Simulation summary

When Mg2SiTe4 in I-4 is calculated with HSE06, the computed band gap is 2.1 eV.